Compound  Space group  System  Theory  Remark  Computed band gap [eV]  experiment
beta-Mg3As2  P-3m1  -  TASK  -  2.25  Mg3As2 (cubic, Ia-3): band gap 2.6 eV
LiBeCO₃F  R3  -  HSE06 hybrid DFT  -  8.11  -
PtAgCuZn  Pmm2  -  r2SCAN meta-GGA  -  0.00  -
BiSbO₃  P2₁/c  -  G0W0 with spin-orbit coupling  -  3.38  -
CsAg₂TaS₄ (cesium silver tantalum sulfide)  I4̄2m  -  DD-r2SCANH with spin-orbit coupling  -  2.08  -
ordered Ga₀.₈₇₅Al₀.₁₂₅P₀.₂₅As₀.₇₅  R3  +2.4% isotropic strain within the (0001) plane  r2SCAN+D3(BJ)  doubtful: so small a gap may close between the k-points  0.03  -
KGeTe  Cmcm  -  r2SCAN meta-GGA  -  0.00  -
RbTl₃SnTe₄ (rubidium thallium tin telluride)  P4̄3n  -  HSE06 hybrid DFT  -  1.34  -
ScInO₃ (scandium indium oxide)  R3c  -  HSE06 hybrid DFT  -  4.44  -
Li₄CoMn₂N₃ (lithium cobalt manganese nitride)  C2  -  HSE06 hybrid DFT  -  1.40  -
ordered Zn₀.₅Cd₀.₅Te  P4̄m2  -  HSE06@PBE  -  1.72  -
PdAg  P4/nmm  -  GGA-PBEsol  -  0.00  -